{"formula": "BaTiO3/LaGaO3 on BaTiO3(001)", "xc": "a dielectric-dependent hybrid + spin-orbit coupling", "hole barrier from the first layer into the second [eV]": 0.335, "theoretical first layer's gap [eV]": 3.19, "theoretical second layer's gap [eV]": 5.45}
{"formula": "Al0.9375Ga0.0625As/In0.5Al0.5P heterojunction on Al0.875Ga0.125As(001)", "xc": "HSE06 + spin-orbit coupling", "hole barrier from the first layer into the second [eV]": 0.255, "theoretical first layer's gap [eV]": 1.989, "theoretical second layer's gap [eV]": 2.195}
{"formula": "In0.625Ga0.375As0.6875P0.3125/In0.5Al0.5As0.375P0.625 on InP(001)", "xc": "HSE06 + spin-orbit coupling", "hole barrier from the first layer into the second [eV]": 0.317, "theoretical first layer's gap [eV]": 0.810}
{"formula": "NaTa0.5Nb0.5O3/KTaO3 heterojunction on CaHfO3(001)", "xc": "a dielectric-dependent hybrid + spin-orbit coupling", "hole barrier from the first layer into the second [eV]": 0.138, "theoretical first layer's gap [eV]": 3.557, "theoretical second layer's gap [eV]": 3.776}
{"formula": "Ba0.5Ca0.5Zr0.5Hf0.5O3/BaSnO3 heterojunction on BaSnO3(001)", "xc": "a dielectric-dependent hybrid + spin-orbit coupling", "hole barrier from the first layer into the second [eV]": 0.0535, "theoretical first layer's gap [eV]": 5.80, "theoretical second layer's gap [eV]": 3.03}
{"formula": "In0.375Al0.625P/In0.625Al0.375P heterojunction on GaAs(001)", "xc": "HSE06 + spin-orbit coupling", "hole barrier from the first layer into the second [eV]": -0.161, "theoretical first layer's gap [eV]": 2.141, "theoretical second layer's gap [eV]": 2.185}
{"formula": "β-In0.25Ga1.75O3/β-Ga2O3 heterojunction on β-In0.25Ga1.75O3(010)", "xc": "a dielectric-dependent hybrid + spin-orbit coupling", "remark": "this method failed a lab check: barrier for holes", "hole barrier from the first layer into the second [eV]": -0.071}
{"formula": "PbSnO3/SrZrO3 on SrZr0.25Sn0.75O3(001)", "xc": "a dielectric-dependent hybrid + spin-orbit coupling", "hole barrier from the first layer into the second [eV]": 1.10, "theoretical first layer's gap [eV]": 3.00, "theoretical second layer's gap [eV]": 5.91}
{"formula": "PbSnO3/CaSnO3 heterojunction on GdScO3(001)", "xc": "a dielectric-dependent hybrid + spin-orbit coupling", "hole barrier from the first layer into the second [eV]": 1.21, "theoretical first layer's gap [eV]": 3.22, "theoretical second layer's gap [eV]": 4.95}
{"formula": "NaTaO3/KTaO3 heterojunction on NaTaO3(001)", "xc": "a dielectric-dependent hybrid + spin-orbit coupling", "hole barrier from the first layer into the second [eV]": -0.109, "theoretical first layer's gap [eV]": 4.48, "theoretical second layer's gap [eV]": 3.87}
{"formula": "Zn0.75Mg0.25Se0.375Te0.625/AlP0.5625Sb0.4375 heterojunction on Zn0.4375Cd0.5625Se(110)", "xc": "HSE06 + spin-orbit coupling", "hole barrier from the first layer into the second [eV]": -0.426, "theoretical first layer's gap [eV]": 2.00}
{"formula": "β-Al1.5In0.25Ga0.25O3/β-Al0.5Ga1.5O3 on β-Al0.5Ga1.5O3(010)", "xc": "a dielectric-dependent hybrid + spin-orbit coupling", "remark": "this method failed a lab check: barrier for holes", "hole barrier from the first layer into the second [eV]": -0.234}